First-principles data

According to r²SCAN, Sc2W2C3 [C2/m] has a unit-cell volume of 181.2 Å³ and a number of atoms in the cell of 14.